First-principles data

[HSE06] palladium platinum germanide Pd4Pt2Ge3 in Amm2: unit cell volume (18 atoms) = 271.7 Å³
[PBE] lanthanum tantalate in P-4m2: unit cell volume = 76.65 Å³, number of atoms in the cell = 6
[MACE-MPA-0 (machine-learned potential)] Ir2NiCu intermetallic in I4/mmm: volume of the conventional unit cell (Z = 2) = 104.1 Å³
[r²SCAN] lanthanum palladium tin phosphide La2Pd4SnP3 in P-4m2: unit-cell volume = 191.1 Å³, number of atoms in the cell = 10
[PBEsol] AgAsO3 in C2/m: unit cell volume = 243.0 Å³, number of atoms in the cell = 20
[MACE-MPA-0 (machine-learned potential)] zinc barium copper oxide ZnBa2CuO4 in P4/mmm: unit cell volume (Z = 1) = 144.7 Å³
[SevenNet-l3i5 (machine-learned potential)] Sr2PtSeO6 in C2/m: unit cell volume (20 atoms) = 307.3 Å³
[r²SCAN] Ba3MgTaNbO9 in P3m1: cell volume (Z = 1) = 205.7 Å³, volume per atom = 13.71 Å³
[r2SCAN+rVV10] Cs2Li2CeSe4 in C2/m: unit cell volume = 525.8 Å³, number of atoms in the cell = 18
[PBEsol] GaBP2 in P-3m1: conventional cell volume = 113.2 Å³, number of atoms in the cell = 8, volume per atom = 14.15 Å³
[PBEsol] KHf3O2 in Immm: unit cell volume = 408.2 Å³, number of formula units Z = 4, volume per atom = 17.01 Å³
[RPBE] corundum-type indium(III) oxide in R-3c: conventional cell volume (hexagonal axes, 30 atoms) = 416.3 Å³
[PET-OMAD-S (machine-learned potential)] Ga5P2Sb3 in R3m: volume of the conventional unit cell (hexagonal axes, 30 atoms) = 748.9 Å³
[PET-OMAD-S (machine-learned potential)] CuAsSe4 in I-4: unit cell volume (Z = 2) = 297.6 Å³
[r²SCAN] niobium molybdenum oxide NbMoO2 in P21: cell volume V = 1014 Å³, number of atoms in the cell = 80, volume per atom = 12.67 Å³
[PBEsol] hafnium monosulfide in I41md: unit cell volume (Z = 4) = 133.6 Å³, volume per atom = 16.70 Å³
[PBEsol] In4BPAs4 in Imm2: unit cell volume (Z = 2) = 485.6 Å³, volume per atom = 24.28 Å³
[r²SCAN] Li7Hg2 intermetallic in P-3m1: volume of the unit cell = 156.6 Å³, number of atoms in the cell = 9
[PBE] C15 HfNi2 in Fd-3m: volume of the conventional unit cell = 331.7 Å³, number of formula units Z = 8
[SevenNet-l3i5 (machine-learned potential)] AgMn2InTe4 in I-42m: cell volume V (Z = 2) = 536.8 Å³
[HSE06] Sc6Zn5Si in Cmmm: conventional cell volume = 444.8 Å³, number of atoms in the cell = 24
[r²SCAN] V3Ir5 intermetallic in Amm2: cell volume V (16 atoms) = 219.5 Å³
[PBE+D3(BJ)] 4H-SnS2 in P63mc: unit cell volume (6 atoms) = 135.4 Å³
[r²SCAN] sodium neptunium titanium sulfide Na2NpTi2S6 in C2/m: unit-cell volume = 476.5 Å³, number of formula units Z = 2, volume per atom = 21.66 Å³
[r²SCAN] TiW7Si13N28 in R3: conventional cell volume (hexagonal axes) = 1571 Å³, number of formula units Z = 3
[r²SCAN] rhodium copper silicide Rh2CuSi in Fm-3m: conventional cell volume = 199.0 Å³, number of atoms in the cell = 16
[r²SCAN] tantalum titanium niobium oxide TaTi2NbO8 in Pmmm: volume of the conventional unit cell (12 atoms) = 134.6 Å³
[r²SCAN] half-Heusler TiPtGe in F-43m: unit cell volume (Z = 4) = 210.4 Å³
[r²SCAN] Ru4ZnGeSi3 in Cmcm: conventional cell volume (Z = 4) = 464.8 Å³
[optB88-vdW] scandium indium telluride ScInTe3 in P21/m: volume of the conventional unit cell (Z = 2) = 345.6 Å³, volume per atom = 34.56 Å³
[PET-OMat-S (machine-learned potential)] antiperovskite Ti3InC in Pm-3m: unit cell volume (5 atoms) = 76.57 Å³, volume per atom = 15.31 Å³
[SevenNet-0 (machine-learned potential)] magnesium cadmium zinc oxide Mg3CdZn2O6 in Cm: cell volume = 312.6 Å³, number of atoms in the cell = 24